cesium scandium chloride (CsScCl3) in P63/mmc, hexagonal, (10-10) slab, terminated by CsCl over 2 Cl
functional: r2SCAN+rVV10
outer atoms move out from slab middle (Cl): 0.03 Å
outer atoms move out from slab middle (Cs): -0.23 Å

Ba2InIrO6 in Fm-3m, (111) surface, ending in half a plane of In over BaO3
functional: r2SCAN
outer atoms move out from slab middle (In): 0.15 Å

Li-Sr-Bi compound LiSrBi in Pnma, orthorhombic, (101) slab, terminated by Li over Bi
functional: r2SCAN+rVV10
outer atoms move out from slab middle (Li): -0.08 Å

calcium tungsten fluoride (CaWF5) in C2/c, monoclinic, (11-2) slab, terminated by 2 F over F
functional: r2SCAN+U
outer atoms move out from slab middle (F): -0.07 Å

Y2VO4(PO4) in I-4m2, tetragonal, (100) slab, terminated by O over O and Y2VO4P
functional: r2SCAN
outer atoms move out from slab middle (O): 0.00 Å

(01-12) Tl6TeO6 surface in R-3, rhombohedral, terminated by TlO over Tl
functional: r2SCAN
outer atoms move out from slab middle (O): -0.12 Å
outer atoms move out from slab middle (Tl): 0.75 Å

calcium phosphide (Ca5P8) in C2/m, monoclinic, (131) slab, terminated by P over P and Ca5P4
functional: r2SCAN
outer atoms move out from slab middle (P): -0.62 Å

AgNb3O8 in Ibam, (101) surface, ending in half a plane of O over 2 O
functional: r2SCAN
outer atoms move out from slab middle (O): -0.06 Å

calcium manganese sulfide (CaMn8S16) in P-3m1, trigonal, (0001) slab, terminated by 4 S over 4 Mn
functional: r2SCAN+rVV10
outer atoms move out from slab middle (S): 0.00 Å

(211) A15 Nb3Ga surface, terminated by Nb over NbGa
functional: r2SCAN
outer atoms move out from slab middle (Nb): -0.27 Å

cobalt aluminum silicide (Co3Al2Si) in P4/mmm, tetragonal, (103) slab, terminated by Co3Al2Si over Co3Al2Si
functional: r2SCAN
outer atoms move out from slab middle (Al): 0.06 Å
outer atoms move out from slab middle (Si): -0.05 Å

magnesium beryllium oxide (MgBeO2) in Pna21, orthorhombic, (100) slab, terminated by MgO over Be
functional: r2SCAN
outer atoms move out from slab middle (Mg): -0.04 Å
outer atoms move out from slab middle (O): -0.08 Å